First-principles data

We ran DFT-PBEsol on RbNa2 (space group P-3m1) and found that its V/N is 51 Å^3/atom.

We ran DFT-r2SCAN on Li2CuTaO4 (space group P2/c) and found that its V/N is 10 Å^3/atom.

We ran HSE06@PBE on HgAl2Te4 (space group I-4) and found that its theoretical direct gap E_g,dir is 1.926 eV.

We ran GLLB-SC on C (space group Fd-3m) (+0.8% uniaxial strain along [001]) and found that its directionally averaged hole effective mass (harmonic mean) is 0.338 m_0. In the lab, C (diamond, Fd-3m) shows a hole mass of 1.1 m_e (single crystal, 1e+16 carriers per cm³, 300 K, type IIb, p-type, optical).

We ran DFT-r2SCAN on Sc2Zr3Pt3 (space group Cmcm) and found that its V/N is 20 Å^3/atom.

When GaSi2As (space group R3m) is calculated with DFT-r2SCAN, the formation enthalpy is -0.2 eV/atom.

We ran DFT-PBEsol on Ba (space group Im-3m) (at a pressure of 3 GPa) and found that its electron-phonon resistivity at 300 K is 37 μΩ cm. As measured, Ba (Im-3m) at ambient pressure has a resistivity of 36 μΩ cm (293 K).

We ran DFT-PBE on D024 TiPt3 and found that its crystallographic density D_x is 17.08 g/cm3, its energy relative to the most stable decomposition products is -80 meV/atom, its atomization energy per atom is 6.33 eV/atom and its total density of states (TDOS) at E_F is 0.28 per eV per atom.

When RbGeH3 (space group P21/m) is calculated with r²SCAN+rVV10, the crystallographic density D_x is 2.95 g/cm3, the energy relative to the most stable decomposition products is -45 meV/atom and the atomization energy per atom is 2.58 eV/atom.

We ran r²SCAN+U on Fe3TiO6 (space group P-1) and found that its crystallographic density D_x is 4.99 g/cm3 and its energy relative to the most stable decomposition products is 24 meV/atom.

We ran DFT-HSE06 on KScO2 (space group I-42d) and found that its theoretical direct band gap is 5.28 eV.

When Ti2Cu3 (space group P4/nmm) is calculated with DFT-PBE, the crystallographic density D_x is 6.84 g/cm3, the energy relative to the most stable decomposition products is 1 meV/atom, the atomization energy per atom is 4.36 eV/atom and the total density of states (TDOS) at E_F is 0.37 per eV per atom.

When CaHfBi (space group P4/nmm) is calculated with DFT-r2SCAN, the formation enthalpy is -0.6 eV/atom.

We ran GW (G0W0@r²SCAN) on HgPtS2 (space group C2/m) (start: r²SCAN) and found that its theoretical E_gap is 1.6 eV.

When NaMgGaF6 (space group R3) is calculated with r²SCAN+U, the net magnetic moment μ is 0.0 μB/atom.

When BaCeO3 (space group R-3) is calculated with DFT-PBE, the net magnetic moment μ is 0.0 μB/atom.